Calculated properties

- Cs2RbUF8 [I-4m2]: r2SCAN+U volume of the unit cell (Z = 2) 509.0 Å³
- F<sub>2</sub>OSn [Immm]: DFT-HSE06 volume of the unit cell (Z = 4) 234.2 Å³, volume per atom 14.64 Å³
- GaKTe<sub>2</sub> [I-42d]: DFT (LDA) volume of the unit cell 538.1 Å³, number of formula units Z 4, volume per atom 33.63 Å³
- B<sub>4</sub>CTc<sub>3</sub> [P6<sub>3</sub>/mmc]: DFT-r2SCAN volume of the unit cell (16 atoms) 146.2 Å³, volume per atom 9.140 Å³
- Au<sub>2</sub>Ca<sub>4</sub>P<sub>4</sub>PdPt [Imm2]: PET-OMat-S (machine-learned potential) volume of the unit cell 499.0 Å³, number of atoms in the cell 24
- BaO<sub>2</sub>Sr [I4<sub>1</sub>/amd]: DFT-PBEsol volume of the unit cell (16 atoms) 301.0 Å³
- C<sub>2</sub>Mo<sub>2</sub>NRh<sub>2</sub>Ti<sub>2</sub> [P6<sub>3</sub>mc]: DFT-r2SCAN volume of the unit cell 209.7 Å³, number of atoms in the cell 18, volume per atom 11.65 Å³
- defect stannite Ga<sub>2</sub>Se<sub>4</sub>Zn [I-42m]: MACE-MPA-0 (machine-learned potential) volume of the unit cell (Z = 2) 352.2 Å³